{"compound": "MgFeVO4", "space_group": "Imma, orthorhombic", "method": "r²SCAN+U", "volume of the unit cell (Z = 4) [Å³]": 293.7}
{"compound": "MgRhPdSn", "space_group": "F-43m, cubic", "method": "r²SCAN", "volume of the unit cell (16 atoms) [Å³]": 257.8}
{"compound": "Ti4PdCu", "space_group": "P4/mmm, tetragonal", "method": "r²SCAN", "volume of the unit cell [Å³]": 93.60, "number of formula units Z": 1}
{"compound": "Li2BaSb2", "space_group": "I4/mmm, tetragonal", "method": "r²SCAN+rVV10", "volume of the unit cell (10 atoms) [Å³]": 267.8}